Crystal; Space group; Functional; Result
Ba2Ag4Sn3As; P-4m2; DFT-PBEsol; "unit cell volume 251.5 Å³; number of atoms in the cell 10; volume per atom 25.15 Å³"
ZrNi; Pnma; PET-OMAD-S (machine-learned potential); unit cell volume (8 atoms) 128.7 Å³
Zr5TaN6; C2/m; DFT-r2SCAN; "unit cell volume (Z = 2) 282.5 Å³; volume per atom 11.77 Å³"
Ni3TlIn2; P6/mmm; r²SCAN+rVV10; unit cell volume (6 atoms) 102.7 Å³